Simulation summary

crystal  symmetry  case  theory  result  experiment
trigonal NiAuPb₂  P3̄m1  (101̄0) plane strained biaxially by -3.6%, remaining dimensions unchanged  DFT (PBEsol)  lowest optical-branch frequency at the BZ center (negative for an imaginary mode) 90.59 1/cm  -
LaCoC  P42/mmc  (102) surface, another cut, no spin  DFT (PBEsol)  surface energy 1.34 J/m²  -
tetragonal Sr₄Sn₃O₁₀  I4/mmm  -  r2SCAN meta-GGA  K/G 1.69; longitudinal acoustic velocity 6.59 km s⁻¹; S-wave velocity VS 3.79 km s⁻¹; Debye velocity 4.21 km s⁻¹; θD 520 K; minimal lattice thermal conductivity (k_min) 1.4 W m-1 K-1  -
orthorhombic Bi₂TeO₆  Cmce  -  r2SCAN meta-GGA  electric field gradient Vzz at Bi -30.1 ×10²¹ V/m²; quadrupole asymmetry parameter for bismuth 0.12; absolute value of eQV_zz/h at the bismuth nucleus 307 MHz; maximum bismuth nuclear quadrupole resonance (NQR) frequency 51.2 MHz; electric field gradient Vzz at Te -26.7 ×10²¹ V/m²; quadrupole asymmetry parameter for tellurium 0.00  -
cubic Tb₂Ti₂O₇ (terbium titanate)  Fd3̄m  -  HSE06 hybrid DFT  density 6.78 g cm⁻³; energy above the lowest-energy combination of other phases 11 meV/atom  density = 6700 kg/m³
monoclinic Cs₂RbGdF₆  P2₁/c  -  r2SCAN meta-GGA  average volume per atom 22.8 Å³ per atom  -
orthorhombic SrCuO₂  -  [010], [001] shear strain component = +1.2%  DFT (PBEsol)  lowest optical-branch frequency at the BZ center (negative for an imaginary mode) 83.00 1/cm  -
rhombohedral Ba₂STe  R3̄m  -  DFT (PBEsol)  single-crystal elastic constant C33 57.37 GPa; single-crystal elastic constant C44 30.44 GPa; ν (Hill average) 0.265; polycrystalline longitudinal elastic wave velocity vl 3.670 km s⁻¹; polycrystalline transverse sound velocity 2.075 km s⁻¹; Debye characteristic temperature from elastic data 207.2 K  -
orthorhombic Co₂Mn₃O₈  Pmn2₁  -  r²SCAN+U  √⟨u²⟩ per Cartesian component for Co at 298 K 0.068 Å; √⟨u²⟩ per Cartesian component for Mn at 298 K 0.057 Å; √⟨u²⟩ per Cartesian component for O at 298 K 0.071 Å  -
tetragonal CaMnF₄  I4/mcm  -  r²SCAN+U  m* of holes parallel to the (001) plane 33 m₀; hole eff. mass (c direction) 6.7 m₀  -
monoclinic zirconium dioxide  -  vacancy-La pair (VO–LaZr)  r2SCAN meta-GGA  E_bind (> 0 is attractive) for La_Zr[0] + V_O[2+] -> (La_Zr-V_O)[2+] 0.48 eV; E_bind (> 0 is attractive) for La_Zr[-] + V_O[2+] -> (La_Zr-V_O)[+] 1.16 eV; E_bind (> 0 is attractive) for La_Zr[-] + V_O[+] -> (La_Zr-V_O)[0] 0.86 eV; E_bind (> 0 is attractive) for La_Zr[-] + V_O[0] -> (La_Zr-V_O)[-] 0.37 eV; E_bind (> 0 is attractive) for La_Zr[-] + V_O[-] -> (La_Zr-V_O)[2-] 0.22 eV  -
monoclinic NbPd₂Au₆  C2/m  -  r2SCAN meta-GGA  plasma frequency 3.63 eV; root-mean-square Fermi velocity 3.69 ×10⁵ m/s; figure of merit ρ0λ 15.5 ×10⁻¹⁶ Ω m²; smallest intraband plasma frequency 3.20 eV; maximum plasma frequency 3.93 eV; ρλ product along the best axis 12.6 ×10⁻¹⁶ Ω m²  -